{"compound": "Sr₂ZnAsP", "space_group": "Cmc2₁, orthorhombic", "method": "r²SCAN+rVV10 shifted to the HSE06 gap", "calculated onset energy in excess of the band gap E_g [eV]": 0.21, "absorption threshold for vertical transitions at α = 10 μm⁻¹ [eV]": 2.59, "α_direct at λ = 589 nm [per μm]": 4.4, "photovoltaic efficiency limit of a 0.5 μm film from direct optical transitions [%]": 25.6}
{"compound": "Ca2Mg2GeSi", "space_group": "P4mm", "method": "r²SCAN+SOC", "remark": "The undoped crystal's own electrons and holes change the coefficient by 10 μV/K or more up to 10¹⁸ per cm³ at 300 K, up to 10¹⁹ at 600 K and up to 10²⁰ at 900 K, and the second set's often at heavier doping and lower temperature too. Those values hang on the gap, and on giving electrons and holes the same relaxation time. r2SCAN usually makes a gap too narrow. HSE06 gives these bands a gap of 0.45 eV", "thermopower S (undoped, T = 300 K) [μV/K]": 29, "thermopower S (undoped, T = 600 K) [μV/K]": 55, "thermopower S (undoped, T = 900 K) [μV/K]": 47}
{"compound": "Y₂Ir₃AlSi₄", "space_group": "P4̄m2, tetragonal", "system": "193Ir Mössbauer spectrum", "method": "DFT-r2SCAN", "average isomer shift relative to Ir metal [mm/s]": 0.86}
{"compound": "AgAs₂", "space_group": "P2₁/c, monoclinic", "method": "r²SCAN+SOC", "remark": "The undoped crystal's own electrons and holes change the coefficient by 10 μV/K or more up to 10¹⁸ per cm³ at 600 K and up to 10¹⁹ at 900 K, and the second set's often at heavier doping and lower temperature too. Those values, of which some even have their sign reversed, hang on the gap, and on giving electrons and holes the same relaxation time. r2SCAN usually makes a gap too narrow. HSE06 gives these bands a gap of 0.95 eV", "thermopower S (undoped, T = 300 K) [μV/K]": -326, "thermopower S (undoped, T = 600 K) [μV/K]": -165, "thermopower S (undoped, T = 900 K) [μV/K]": -116}
{"compound": "Ba₂GeP₂", "space_group": "P2₁/c, monoclinic", "system": "(010)-oriented surface, outermost layer Ge, subsurface 2 P", "method": "r²SCAN+rVV10", "surface energy σ [J m-2]": 0.83}
{"compound": "ScTaP", "space_group": "Pnma, orthorhombic", "system": "evaluated at temperature T = 300 K", "method": "DFT-r2SCAN", "phonon frequency below which 50% of the heat is carried [cm-1]": 74, "phonon frequency below which 90% of the heat is carried [cm-1]": 163}
{"compound": "Ag2CdGeSSe3", "space_group": "P1", "method": "DFT-HSE06", "mean atomic volume [Å³/atom]": 25.8}
{"compound": "CaCuAsO₄", "space_group": "Imma, orthorhombic", "system": "electrons in the conduction band", "method": "HSE06+SOC", "max. power factor/τ (T = 300 K) [×10¹⁰ W/(m K² s)]": 3.7, "max. power factor/τ (T = 600 K) [×10¹⁰ W/(m K² s)]": 10, "max. power factor/τ (T = 900 K) [×10¹⁰ W/(m K² s)]": 18}